{"formula": "Li₂PtO₆H₆", "sg": "#162", "xc": "r2SCAN+rVV10", "unit-cell volume [Å³]": 98.85, "number of formula units Z": 1, "volume per atom [Å³]": 6.590}
{"formula": "Ag9InSn2", "sg": "P-6m2", "xc": "PBEsol", "unit-cell volume [Å³]": 222.9, "number of formula units Z": 1}